HSE06 predicts that Al1 Cr4 Cu1 Se8 [F$\bar{4}$3m, cubic] has a magnetic moment of 12.00 μB per formula unit.